First-principles data

bilayer lanthanum nickelate (La₃Ni₂O₇) (Cmcm), point defect Vac_Ni[0], Ni-rich regime by r2SCAN+U -> formation energy before geometry optimization 4.37 eV, variation of the total magnetic moment -4 μB
LaTaON2 (Fmmm), neutral N vacancy, site 8g at 0.19 0 0, N-rich by r²SCAN (remark: Another defect let the crystal relax to a form that is 4 meV per atom lower, so the crystal is unstable at 0 K, and these numbers are for the undistorted form) -> formation energy before geometry optimization 3.43 eV, variation of the total magnetic moment 1 μB
SrGaAlSe₄ (P4/nbm), point defect Vac_Se[0], Se-rich regime by r2SCAN+rVV10 -> formation energy before geometry optimization 3.77 eV, variation of the total magnetic moment 0.0 μB
Ba₂MgB₆O₁₂ (R3̄), point defect Vac_B[0], B-rich regime by r²SCAN -> formation energy before geometry optimization 10.87 eV, variation of the total magnetic moment 1 μB
orthorhombic calcium zirconate (Pnma), point defect Vac_Ca[0], Ca-rich regime by r²SCAN -> formation energy before geometry optimization 11.03 eV, variation of the total magnetic moment 2 μB
Mg2PN3 (Cmc21), neutral P vacancy, P-rich by r²SCAN -> formation energy before geometry optimization 13.13 eV, variation of the total magnetic moment 1 μB
Mg3TiNi2 (Fd-3m), neutral Mg vacancy, Mg-rich by r²SCAN -> formation energy before geometry optimization 2.18 eV, variation of the total magnetic moment 0.0 μB
MnFe₃B₄ (Pm), point defect Vac_B[0], lattice site 1a (0.77 0 0.64), μ_B at the B-rich limit by r²SCAN -> formation energy before geometry optimization 0.92 eV, variation of the total magnetic moment -0.2 μB